hybrid DFT (HSE06) run on K₃NaLi₂P₁₈ (P1, No. 1) finished: unit cell volume (Z = 1) = 621.8 Å³
DFT (LDA) run on Pb₃GeSn₂ (P3m1, No. 156) finished: unit cell volume (6 atoms) = 206.6 Å³, volume per atom = 34.44 Å³
r²SCAN+rVV10 run on HgIn2Te (R-3m) finished: unit cell volume (hexagonal axes, 12 atoms) = 339.6 Å³, volume per atom = 28.30 Å³
DFT (r2SCAN) run on OsSbTe (P2₁/c, No. 14) finished: unit cell volume (12 atoms) = 269.8 Å³
vdW-DF3-opt2 run on ZnCdSi₂P₃As (P1, No. 1) finished: unit cell volume (8 atoms) = 166.1 Å³, volume per atom = 20.76 Å³
DFT-PBEsol run on Hf₄NbCN₄ (R3m, No. 160) finished: unit cell volume (hexagonal axes, 30 atoms) = 340.0 Å³
DFT (r2SCAN) run on La₅Pt₃Cu₂Al₁₅ (I4mm, No. 107) finished: unit cell volume (50 atoms) = 1005 Å³
DFT-PBEsol run on Cd2Hg6S5Te3 (P3m1) finished: unit cell volume = 457.2 Å³, number of formula units Z = 1
SevenNet-0 (machine-learned potential) run on CsAgAlF6 (C2) (remark: doubtful) finished: unit cell volume (Z = 2) = 346.2 Å³, volume per atom = 19.23 Å³
DFT (r2SCAN) run on RbAg₃Te₂ (P3̄m1, No. 164) finished: unit cell volume = 219.5 Å³, number of formula units Z = 1
r²SCAN+D3(BJ)-ATM run on TaSn3SSe7 (P3m1) finished: unit cell volume = 300.4 Å³, number of atoms in the cell = 12
DFT-PBEsol run on Hg3MgSe4 (R3m) finished: unit cell volume (hexagonal axes, 24 atoms) = 675.7 Å³, volume per atom = 28.16 Å³
DFT-PBEsol run on vanadium dioxide (VO₂) (P2₁/c, No. 14) finished: unit cell volume = 108.3 Å³, number of formula units Z = 4
DFT-PBE run on α-quartz germania finished: unit cell volume (Z = 3) = 129.3 Å³, volume per atom = 14.37 Å³
DFT-PBEsol run on BaScN₃ (Pm3̄m, No. 221) finished: unit cell volume (5 atoms) = 75.67 Å³, volume per atom = 15.13 Å³
DFT-PBEsol run on TaNbAsP (Imm2, No. 44) finished: unit cell volume = 130.5 Å³, number of atoms in the cell = 8
DFT-PBEsol run on NaPbRhH6 (F-43m) finished: unit cell volume = 393.3 Å³, number of formula units Z = 4
DFT-PBEsol run on BaRh2Si (R-3m) finished: unit cell volume (hexagonal axes, Z = 3) = 247.5 Å³
MACE-MPA-0 (machine-learned potential) run on CsMgZn₃P₃ (Pmm2, No. 25) finished: unit cell volume (8 atoms) = 183.0 Å³
r²SCAN+rVV10 run on Pb₃Bi₂Te₆ (R3̄m, No. 166) finished: unit cell volume (hexagonal axes, Z = 3) = 1139 Å³, volume per atom = 34.51 Å³
hybrid DFT (HSE06) run on Ni₃InSnS₂ (R3̄m, No. 166) finished: unit cell volume (hexagonal axes, Z = 3) = 336.8 Å³, volume per atom = 16.04 Å³
DFT (LDA) run on M'-yttrium tantalate (P2/c, No. 13) finished: unit cell volume = 140.8 Å³, number of atoms in the cell = 12
r²SCAN+rVV10 run on ThNTe (P4/nmm, No. 129) finished: unit cell volume = 141.1 Å³, number of formula units Z = 2
DFT (r2SCAN) run on La₂SnSe₅ (Pbam, No. 55) finished: unit cell volume = 414.7 Å³, number of atoms in the cell = 16
PET-OMat-S (machine-learned potential) run on KSnBr3 (R3c) finished: unit cell volume (hexagonal axes) = 1181 Å³, number of atoms in the cell = 30
r²SCAN+rVV10 run on CaSe2 (Pa-3) finished: unit cell volume (12 atoms) = 334.6 Å³
hybrid DFT (HSE06) run on barium zinc oxysulfide (BaZnOS) (Pca2₁, No. 29) finished: unit cell volume (Z = 4) = 344.4 Å³
Stillinger-Weber (force field) run on Cd2ZnS3 (Imm2) finished: unit cell volume = 276.2 Å³, number of atoms in the cell = 12, volume per atom = 23.01 Å³
DFT (r2SCAN) run on LiY₇Ir₁₆O₄₈ (Cm, No. 8) finished: unit cell volume (144 atoms) = 1773 Å³
PET-OMat-S (machine-learned potential) run on La₂TiNiO₆ (Fm3̄m, No. 225) finished: unit cell volume (40 atoms) = 485.2 Å³, volume per atom = 12.13 Å³
DFT-PBEsol run on Re₃Cr₃Pt₂ (Amm2, No. 38) finished: unit cell volume = 216.8 Å³, number of atoms in the cell = 16
DFT (r2SCAN) run on SrPbO₂ (P3̄m1, No. 164) finished: unit cell volume (Z = 2) = 137.8 Å³, volume per atom = 17.23 Å³